DFT results

compound & symmetry & method & result \\
\hline
Ba2Si(BF4)2F6 & R3 & DFT-r2SCAN & formation energy -3.61 eV per atom \\
AgCr2PaO8 & I-4m2, #119 & DFT-r2SCAN & electron mass (in the ab plane) 4.4 m_e; electron mass (along c) 0.92 m_e \\